Calculated properties

We ran r2SCAN+rVV10 on Cs3As2Cl9 (#164) and found that its energy above the ground-state hull is 0.0 meV per atom, its cohesion energy is 3.05 eV atom⁻¹ and its density is 3.49 g/cm^3.